[DFT (r2SCAN)] Ba2CaGaO in P4/mmm: conventional cell volume (5 atoms) = 144.7 Å³, volume per atom = 28.94 Å³
[DFT (r2SCAN)] VCo in Pm-3m: conventional cell volume (2 atoms) = 24.10 Å³
[DFT (r2SCAN)] CaAu in Pm-3m: conventional cell volume = 46.88 Å³, number of formula units Z = 1, volume per atom = 23.44 Å³
[rVV10] BiPS in P1 (remark: doubtful: it relaxed to a cell whose proportions differ from the given one's by over 8%): conventional cell volume (Z = 2) = 157.6 Å³, volume per atom = 26.27 Å³
[vdW-DF] HfZr2TiO8 in Amm2: conventional cell volume = 278.8 Å³, number of atoms in the cell = 24, volume per atom = 11.62 Å³
[DFT-PBEsol] rock-salt MgSe: conventional cell volume = 161.7 Å³, number of formula units Z = 4
[DFT (r2SCAN)] WSi in P4/nmm: conventional cell volume (Z = 2) = 55.88 Å³
[DFT (r2SCAN)] Fe6Ga in C2/m: conventional cell volume = 167.2 Å³, number of atoms in the cell = 14
[DFT (r2SCAN)] CuZn5 in Cmmm: conventional cell volume (12 atoms) = 162.1 Å³
[DFT-PBEsol] UMoB4 in Cmmm: conventional cell volume (Z = 4) = 244.8 Å³, volume per atom = 10.20 Å³
[DFT (r2SCAN)] Zr2Ir2Al3Ga in Cm: conventional cell volume (16 atoms) = 270.4 Å³
[hybrid DFT (HSE06)] LiZnInP2 in P-4m2: conventional cell volume (10 atoms) = 197.0 Å³, volume per atom = 19.70 Å³
[DFT (r2SCAN)] ZrO2 in Pbcn: conventional cell volume = 149.4 Å³, number of atoms in the cell = 12, volume per atom = 12.45 Å³
[PET-MAD-S 1.6 (machine-learned potential)] NbMo2Ir in Ama2: conventional cell volume = 254.3 Å³, number of formula units Z = 4, volume per atom = 15.89 Å³
[DFT (r2SCAN)] Mg2CrRh5B2 in P4/mbm: conventional cell volume (Z = 2) = 256.0 Å³
[DFT (r2SCAN)] In4Al3As4Sb3 in R3m: conventional cell volume (hexagonal axes, 42 atoms) = 1210 Å³, volume per atom = 28.81 Å³
[vdW-DF2] In2AsSb in I-42d: conventional cell volume = 577.5 Å³, number of formula units Z = 4, volume per atom = 36.09 Å³
[CHGNet 0.3.0 (machine-learned potential)] Cd2STe in P3m1: conventional cell volume (8 atoms) = 246.3 Å³
[r²SCAN+U+rVV10] MnBrCl in P21212: conventional cell volume (Z = 4) = 293.0 Å³
[PBE+D3] Bi2Te3 in R-3m: conventional cell volume (hexagonal axes) = 517.1 Å³, number of formula units Z = 3
[PBE+D3(BJ)] ordered AlSe0.5S0.5 in P-6m2: conventional cell volume (8 atoms) = 183.8 Å³
[hybrid DFT (HSE06)] LaAuSe2 in Pnnm: conventional cell volume (Z = 2) = 230.3 Å³
[r²SCAN+rVV10] TaNb3As2Sb2 in Cm: conventional cell volume = 309.9 Å³, number of formula units Z = 2
[DFT (LDA)] LiAgSe in Pmn21: conventional cell volume = 112.0 Å³, number of formula units Z = 2, volume per atom = 18.67 Å³